DFT results

Formula & Space group & Method & Distance to the convex hull [meV/atom] & Cohesive energy [eV per atom] & Total DOS at the Fermi energy [per eV per atom] & Band value of the electronic specific heat coefficient [mJ/(mol K²)] & ρ [g/cc] & ΔE_f with SOC [eV per atom] \\
\hline
monoclinic Hf4Mn3Ni & P2/m & r2SCAN & 138 & 5.07 & 0.79 & 14.96 & 11.23 & -0.102 \\